HSE gives rhombohedral Ag2Cu3Al3 (R32) a unit cell volume (hexagonal axes) of 353.7 Å³ and a number of atoms in the cell of 24.
vdW-DF2 gives 2H-AuAlO2 a unit cell volume (8 atoms) of 99.43 Å³.
GGA-PBEsol gives orthorhombic AgPb2GaS4 (Pmn21) a cell volume (16 atoms) of 422.1 Å³.
r²SCAN predicts that tetragonal CsBa2Nb3O10 (P4/mmm) has a volume of the conventional unit cell of 249.6 Å³ and a number of formula units Z of 1.